Calculated properties

When trigonal BiSb2Te3 (P-3m1, #164) is calculated with r2SCAN+rVV10, the total magnetic moment per formula unit is 0.00 μB.
We ran r2SCAN+rVV10 on tetragonal zirconium aluminum antimonide ZrAlSb (P4/nmm, #129) and found that its total magnetization is 0.00 μB per formula unit.
When CsVSe2 (P-1) is calculated with r2SCAN, the total spin moment per formula unit is 0.00 μB.
We ran r2SCAN on orthorhombic Co2Cu2Al intermetallic (Imm2, #44) (remark: another spin order may be lower) and found that its total spin moment per formula unit is 3.04 μB.
We ran r2SCAN on rhombohedral tin vanadium oxide SnV6O12 (R-3, #148) (remark: the magnetic order is undecided) and found that its net magnetic moment is 10.00 μB per formula unit.
We ran r2SCAN+rVV10 on monoclinic neodymium silver chloride NdAgCl4 (C2/c, #15) (remark: 4f moments left out) and found that its magnetic moment is 0.00 μB per formula unit.
When rhombohedral Sb9Te (R-3m, #166) is calculated with r2SCAN+D4, the net magnetic moment is 0.00 μB/formula unit.
We ran r2SCAN on orthorhombic silver tantalum sulfide AgTaS3 (Cmcm, #63) and found that its total magnetic moment is 0.00 μB/formula unit.
When Ba2FeNbO6 (Pmm2) is calculated with PBEsol (remark: another spin order may be lower), the magnetic moment is 4.33 μB/formula unit.
When Mn3Ni5 (Cmmm) is calculated with r2SCAN, the total magnetic moment per formula unit is 5.90 μB.
We ran r2SCAN on tetragonal Tl2Te2Br (I4/mmm, #139) and found that its magnetic moment is 0.00 μB/formula unit.
We ran r2SCAN+rVV10 on orthorhombic europium uranium telluride EuUTe4 (Imm2, #44) and found that its net magnetic moment is 0.00 μB per formula unit.
When orthorhombic MnFeCo2Ni4 intermetallic (Pmm2, #25) is calculated with PBE (remark: another spin order may be lower), the net moment per formula unit is 11.03 μB.
We ran HSE06 on orthorhombic Bi3NdO4Cl4 (Pmm2, #25) (remark: 4f moments left out) and found that its magnetic moment per formula unit is 0.00 μB.
When Fe3O4 (Imma) is calculated with HSE06, the total spin moment is 4.00 μB per formula unit.
We ran r2SCAN on orthorhombic zirconium aluminum silicide Zr2AlSi (Amm2, #38) and found that its net moment is 0.00 μB/formula unit.
We ran r2SCAN on hexagonal titanium manganese gallium germanide Ti3Mn3GaGe2 (P-62m, #189) and found that its net moment per formula unit is 7.17 μB.
We ran r2SCAN on tetragonal scandium titanium hydride ScTiH4 (P4/mmm, #123) and found that its total spin moment is 0.00 μB/formula unit.
We ran r2SCAN+rVV10 on chalcopyrite-type LiPN2 and found that its net magnetic moment is 0.00 μB/formula unit.
We ran rev-vdW-DF2 on PtBi2 (P31m) and found that its total spin moment per formula unit is 0.00 μB.
When trigonal Fe2Sr3TeO9 (P-3m1, #164) is calculated with r2SCAN+U, the total spin moment per formula unit is 0.00 μB.
When cubic V3Co3Ga2 intermetallic (Pn-3m, #224) is calculated with PBEsol, the net moment is 1.63 μB/formula unit.
When orthorhombic Ta3GeN (Cmcm, #63) is calculated with r2SCAN, the total magnetic moment is 0.00 μB/formula unit.
When orthorhombic LaPdCd2 intermetallic (Cmcm, #63) is calculated with r2SCAN, the total spin moment is 0.00 μB per formula unit.